Au2ZnSiS4 (Pmn2_1) / r2SCAN meta-GGA / volume per atom 21.2 Å³ per atom
Ti2Te2O5F5 (P2_1/m) / r2SCAN+U+rVV10 / magnetisation μ0M 0.060 T
Li2CrTi2S6 (C2/m) / r2SCAN meta-GGA / volume per atom 17.4 Å³ per atom
Cs2Cu2IrO6 (R-3m) / r2SCAN+U / DOS(EF) 0.34 per eV per atom
SrCaCuF6 (P-31c) / r2SCAN meta-GGA / first-order pressure coefficient of the electronic gap -9.7 meV/GPa / calculated dE_g/d ln V 0.60 eV / calculated dE_g^dir/d ln V 0.62 eV / d ln μ/d ln V of the magnetic moment μ 0.00 / bulk modulus of elasticity 61.4 GPa
digallium trisulfide (Imm2), substitutional Mg impurity at the Ga site, growth conditions most conducive to defect formation / r2SCAN with HSE06 band edges / defect formation energy at mid-gap 0.29 eV
Na3LiZr2Se6 (C2/m) / r2SCAN meta-GGA / E above hull 0.0 meV atom⁻¹ / cohesion energy 4.16 eV atom⁻¹ / crystal density 4.37 g/cc
NaGe3P3 (Pmc2_1), temp. 600 K / r2SCAN meta-GGA / median group velocity vg of the heat carriers in the most thermally resistive direction 1.2 km/s / median lifetime of heat-carrying phonons along the direction of lowest thermal conductivity 7.0 ps
Sc4Pd2In5 (P2/m) / r2SCAN meta-GGA / worst-axis ρ0λ 29.2 ×10⁻¹⁶ Ω m²
C2H8Co2O8P2 (P2_1/c) / r2SCAN+rVV10 / C44 15.5 GPa / C55 22.5 GPa / C66 3.9 GPa / C15 12.1 GPa / C25 5.9 GPa / C35 28.4 GPa
RaGa2I8 (C2/m) / r2SCAN+rVV10 / E above hull 22 meV atom⁻¹ / cohesion energy 2.70 eV atom⁻¹ / crystal density 4.73 g/cc / SOC-corrected formation energy -0.921 eV atom⁻¹
F-43m InSb (100)/F-43m CdTe (100) heterointerface, coincidence cell 2 / r2SCAN+rVV10 (remark: this method missed its lab check) / CBO (InSb − CdTe) -0.65 eV
Sn3Te2Se (R32) / GGA-PBEsol / density of states within about 0.2 eV of the Fermi energy 0.369 states/eV per atom
Ca2GaAlO5 (Ima2), V_Ca migration, ion charge: 2, path: the easiest / HSE06 on a learned potential's paths / migration energy ΔEm 1.93 eV
Sc3Hf (Immm) / HSE06 hybrid DFT / calculated bandgap 0.00 eV
Rh3Sn (Pm-3m) / r2SCAN meta-GGA / C11 268 GPa / C12 201 GPa / C44 119 GPa